We ran PBE on rhombohedral Li<sub>2</sub>ScTaRh<sub>4</sub> (R-3m) and found that its unit cell volume (hexagonal axes) is 353.8 Å³ and its number of formula units Z is 3.
We ran OFR2 on SrPtAl3 (Fmm2) and found that its unit cell volume is 409.6 Å³ and its number of atoms in the cell is 20.
When orthorhombic Ca<sub>2</sub>Mg<sub>2</sub>AsS<sub>2</sub>Cl (Imm2) is calculated with LDA, the unit-cell volume is 336.7 Å³ and the number of formula units Z is 2.
When trigonal InAlMo<sub>2</sub>O<sub>8</sub> (P-3m1) is calculated with PBEsol, the volume of the unit cell is 192.5 Å³ and the number of atoms in the cell is 12.